DFT results

Within r2SCAN+rVV10, NbSeS (space group P-6m2) is found to have an average QTAIM atomic volume of Nb of 13.3 Å3, an average QTAIM atomic volume of Se of 25.6 Å3 and an average QTAIM atomic volume of S of 23.7 Å3. Within DFT-r2SCAN, Ag3BiSb2S6 (space group P-1) is found to have an average QTAIM atomic volume of Ag of 20.9 Å3, an average QTAIM atomic volume of Bi of 22.6 Å3, an average QTAIM atomic volume of Sb of 22.5 Å3 and an average QTAIM atomic volume of S of 24.9 Å3. Within r2SCAN+rVV10, Y2SnTe (space group R-3m) is found to have an average QTAIM atomic volume of Y of 17.3 Å3, an average QTAIM atomic volume of Sn of 42.4 Å3 and an average QTAIM atomic volume of Te of 42.3 Å3. CsTa(AsO4)2 (space group C2/m) was studied in DFT-r2SCAN, where its average QTAIM atomic volume of Cs equals 37.4 Å3, its average QTAIM atomic volume of Ta equals 8.9 Å3, its average QTAIM atomic volume of As equals 8.1 Å3 and its average QTAIM atomic volume of O equals 17.2 Å3. YFeNi2 (space group R-3m) was studied in DFT-r2SCAN, where its average QTAIM atomic volume of Y equals 14.7 Å3, its average QTAIM atomic volume of Fe equals 13.8 Å3 and its average QTAIM atomic volume of Ni equals 15.4 Å3. Within DFT-r2SCAN, La2Ir3GaAl4 (space group P-4m2) is found to have an average QTAIM atomic volume of La of 21.0 Å3, an average QTAIM atomic volume of Ir of 32.7 Å3, an average QTAIM atomic volume of Ga of 20.9 Å3 and an average QTAIM atomic volume of Al of 7.7 Å3. Within r2SCAN+U, YCo2CmO6 (space group Pmc2_1) is found to have an average QTAIM atomic volume of Y of 11.7 Å3, an average QTAIM atomic volume of Co of 7.2 Å3, an average Bader volume of Cm of 15.5 Å3 and an average QTAIM atomic volume of O of 10.8 Å3. Within DFT-r2SCAN, Sc8AgGa2 (space group C2/m) is found to have an average QTAIM atomic volume of Sc of 16.1 Å3, an average QTAIM atomic volume of Ag of 39.0 Å3 and an average QTAIM atomic volume of Ga of 36.3 Å3. Within DFT-r2SCAN, La2Ir (space group P42/mnm) is found to have an average QTAIM atomic volume of La of 30.7 Å3 and an average QTAIM atomic volume of Ir of 40.0 Å3. Within DFT-r2SCAN, RuBe2 (space group P6_3/mmc) is found to have an average QTAIM atomic volume of Ru of 19.1 Å3 and an average QTAIM atomic volume of Be of 2.3 Å3. Within DFT-r2SCAN, CaLaPt2In4 (space group Amm2) is found to have an average QTAIM atomic volume of Ca of 14.4 Å3, an average QTAIM atomic volume of La of 22.9 Å3, an average QTAIM atomic volume of Pt of 27.3 Å3 and an average QTAIM atomic volume of In of 23.6 Å3. Nb5Au2 (space group I4/mmm) was studied in DFT-r2SCAN, where its average QTAIM atomic volume of Nb equals 17.1 Å3 and its average QTAIM atomic volume of Au equals 19.8 Å3. Y5Pd2Al (space group I4/mcm) was studied in DFT-r2SCAN, where its average QTAIM atomic volume of Y equals 19.5 Å3, its average QTAIM atomic volume of Pd equals 31.7 Å3 and its average QTAIM atomic volume of Al equals 42.3 Å3. RbNa2Fe3(P2O7)2Cl (space group C2/c) was studied in r2SCAN+U, where its average QTAIM atomic volume of Rb equals 25.9 Å3, its average QTAIM atomic volume of Na equals 8.6 Å3, its average QTAIM atomic volume of Fe equals 10.5 Å3, its average QTAIM atomic volume of P equals 2.8 Å3, its average QTAIM atomic volume of O equals 15.2 Å3 and its average QTAIM atomic volume of Cl equals 26.2 Å3. Within r2SCAN+rVV10, TlGdZnSe3 (space group Cmcm) is found to have an average QTAIM atomic volume of Tl of 30.2 Å3, an average QTAIM atomic volume of Gd of 17.1 Å3, an average QTAIM atomic volume of Zn of 13.9 Å3 and an average QTAIM atomic volume of Se of 33.3 Å3. Within r2SCAN+rVV10, Rb2HgTeSe (space group P2_1/m) is found to have an average QTAIM atomic volume of Rb of 31.1 Å3, an average QTAIM atomic volume of Hg of 34.1 Å3, an average QTAIM atomic volume of Te of 56.5 Å3 and an average QTAIM atomic volume of Se of 43.7 Å3.